DFT results

AuAlTe2 (space group I-42d); rSCAN (remark: doubtful: it includes the strain energy of another functional's geometry); enthalpy of formation: -0.4 eV per atom
BaCa4Pd2 (space group Ima2); r²SCAN; Ba 5p PDOS per atom integrated over occupied states: 6.0; barycentre of the filled part of the Ba 5p band referenced to the Fermi energy: -14.37 eV; Pd 4d PDOS per atom integrated over occupied states: 9.7; barycentre of the filled part of the Pd 4d band referenced to the Fermi energy: -2.97 eV
Mg(H2PO4)2·2H2O (space group No. 14); HSE06; ε_inf: 2.33; n: 1.53; birefringence magnitude: 0.055; normal-incidence reflectance below the band gap: 0.044; electronic polarizability: 13.5 Å³ per formula unit
C2 Ca1 Co1 Cr1 (space group No. 119), 120° spiral magnetic order; rVV10 (remark: doubtful); largest local magnetic moment (spin contribution): 0.170 Bohr magnetons
RbCl(110) covered by HoRh(110), fit 3; r2SCAN+rVV10; shortest nearest-neighbour distance across the interface: 2.73 Å; potential step due to the interface dipole: 1.66 eV
Al2 Ga1 Mg6 (space group No. 15); r²SCAN; imaginary dielectric function ε2 (interband only) at 3 eV: 6.0; imaginary dielectric function ε2 (interband only) at 5 eV: 1.2
Nb1 Pt2 V1 (space group No. 65); r²SCAN; V spin moment magnitude (with SOC): 1.54 Bohr magnetons
CuSe2(010) covered by CoSi2(111); r2SCAN+rVV10; work of separation: 1.37 J/m^2; shortest nearest-neighbour distance across the interface: 2.34 Å; contact potential difference (CPD): -0.0220 eV
As1 Ge2 La6 Te3 (space group No. 12); r2SCAN+rVV10; bulk elastic modulus: 61 GPa
Ca1 Y2 (space group No. 139); r²SCAN; Ca 3d PDOS at EF (states/eV/Ca atom): 0.43; Y 4d PDOS at EF (states/eV/Y atom): 1.00
As14 Ba3 (space group No. 14), substitutional Se impurity at the As site (Se(As)), 4e (0.39, 0.56, 0.82), under optimal growth conditions for forming this defect; r2SCAN+rVV10 with HSE06 band edges; midgap formation energy: 1.49 eV
pyrochlore Ca2Sb2O7, holes; HSE06+SOC; maximum S²σ/τ at 300 K: 21 ×10¹⁰ W/(m K² s); maximum S²σ/τ at 600 K: 30 ×10¹⁰ W/(m K² s); maximum S²σ/τ at 900 K: 30 ×10¹⁰ W/(m K² s)